When La7In3N2 (Cmmm) is calculated with r²SCAN, the interband ε2 (3 eV) is 8.8 and the interband ε2 (5 eV) is 7.6.
We ran r2SCAN+rVV10 on Y8CAs3Te3 (No. 166) and found that its band centre from the Fermi level (filled shells, As 4p) is -3.16 eV, its electrons per atom (filled shells, Te 5s) is 1.6, its band centre from the Fermi level (filled shells, Te 5s) is -12.43 eV, its electrons per atom (filled shells, Te 5p) is 4.6 and its band centre from the Fermi level (filled shells, Te 5p) is -4.06 eV.
We ran r²SCAN on MgMnAl9 (No. 194) and found that its field gradient Vzz (Mg) is -0.28 ×10²¹ V/m², its field gradient's asymmetry (Mg) is 0.00, its quadrupole coupling size (Mg) is 1.33 MHz, its highest NQR line (Mg) is 0.399 MHz, its field gradient Vzz (Mn) is -2.83 ×10²¹ V/m² and its field gradient's asymmetry (Mn) is 0.00.
We ran r2SCAN with spin–orbit coupling on La12Co6Ni (No. 204) and found that its orbital moments (spins along c, Co) is 0.041 μB and its orbital moments (spins along b, Co) is 0.043 μB.